| Crystal | Space group | System | Method | Result |
|---|---|---|---|---|
| tetragonal SrRhAl₆ intermetallic | P4/mmm | - | DFT-r2SCAN | bare intraband plasma frequency ħω_p 5.15 eV; lowest unscreened intraband plasma energy over electric-field directions 3.95 eV; energy of the lowest plasmon mode 14.52 eV; localized surface plasmon resonance quality factor −ε_1/ε_2 at 633 nm 0.16; total solar absorptance of an opaque surface 38 %; visible light transmittance of a 10 nm film 29 % |
| Zr4GaSi | P4/mcc | (101) surface, 8.3 Å film | r2SCAN+SOC | WF 3.46 eV |